formula; space group; functional; cell volume per atom [Å³ per atom]
CoScN; P4/nmm; r2SCAN; 11.7